DFT-r2SCAN run on Ti8VSb2 (Immm) finished: Sb quadrupolar coupling constant CQ (absolute value) = 67.8 MHz, position of the highest-frequency peak in the antimony NQR spectrum = 18.9 MHz
DFT (LDA) run on Co2 Cu2 Fe1 Pt4 (Cm, #8) finished: density of electronic states g(E) within roughly 0.2 eV on either side of the Fermi level = 0.995 states/eV per atom, electron spin polarization in an energy window around EF = -58.15 %, maximum site-projected spin moment = 2.862 μB
DFT-r2SCAN run on Co1 Rh3 Sc4 (Pmmm, #47) finished: d ln M/d ln V = 2.06, hydrostatic bulk modulus = 135 GPa
PET-OMat-S (machine-learned potential) run on Cu2 Gd2 S5 (P42/m, #84) finished: softest optical mode frequency at q = 0 (negative if unstable) = 46.59 cm⁻¹
DFT-r2SCAN run on Mo3 Si4 Tb2 (P21/c, #14), (001) facet, a half-occupied layer of Mo termination above Tb finished: E_surf = 2.17 J/m²
r2SCAN+rVV10 shifted to the HSE06 gap run on Cl6 K1 Np1 Tl1 (P-31c, #163) finished: real part of the refractive index at 589 nm with the electric field perpendicular to c = 1.79, real part of the refractive index for E ∥ c at 589 nm = 1.76
r2SCAN+rVV10 run on Ag1 Bi1 Eu1 (P63/mmc, #194) finished: density of states at the Fermi energy = 0.16 per eV per atom
PET-OMAD-S (machine-learned potential) run on Au1 In2 Pd1 (Fm-3m, #225) finished: softest optical mode frequency at q = 0 (negative if unstable) = 60.81 cm⁻¹